Calculated properties

formula & symmetry & functional & result \\
\hline
hexagonal LiIr$_3$ & P6$_3$/mmc & r²SCAN & cell volume 107.8 Å³; number of formula units Z 2 \\
rhombohedral Cu$_5$Sn & R32 & PET-OMat-S (machine-learned potential) & cell volume (hexagonal axes, Z = 3) 244.4 Å³ \\
trigonal ZrSi$_3$C$_2$Ge$_2$ & P3m1 & PBE & cell volume (8 atoms) 122.6 Å³ \\
monoclinic LiSnBr$_3$ & P2$_1$/m & r²SCAN & cell volume 321.6 Å³; number of formula units Z 2; volume per atom 32.16 Å³ \\
orthorhombic YSc$_2$N$_3$ & Immm & LDA & cell volume 143.8 Å³; number of atoms in the cell 12; volume per atom 11.98 Å³ \\
monoclinic SrH$_2$PbO$_2$BrCl & Cm & PBEsol & cell volume (16 atoms) 290.2 Å³; volume per atom 18.13 Å³ \\
cubic nickel beryllide (NiBe) & P2$_1$3 & r²SCAN & cell volume (Z = 4) 72.00 Å³; volume per atom 9.000 Å³ \\
orthorhombic HgCdSeTe & Pmm2 & Stillinger-Weber (force field) & cell volume 123.1 Å³; number of formula units Z 1 \\
triclinic WMoO$_4$ & P-1 & r²SCAN & cell volume 133.0 Å³; number of atoms in the cell 12; volume per atom 11.08 Å³ \\
rutile titanium dioxide & - & Buckingham (force field) & cell volume 60.73 Å³; number of atoms in the cell 6; volume per atom 10.12 Å³ \\
tetragonal Ti$_2$ZnSn & I-4m2 & HSE06 & cell volume (8 atoms) 138.9 Å³ \\
tetragonal ZrNbN$_2$ & I4$_1$/amd & PET-OMAD-S (machine-learned potential) & cell volume (Z = 4) 178.0 Å³; volume per atom 11.12 Å³ \\